DFT results

orthorhombic InBa4N (space group Cmcm) / r2SCAN+rVV10 / ρ × λ (worst axis): 87.8 ×10⁻¹⁶ Ω m² / degree of spin polarization of the current: 64 %
rhombohedral AuPd3Ba2 (space group R-3m) / DFT-r2SCAN / ρ × λ (worst axis): 20.1 ×10⁻¹⁶ Ω m²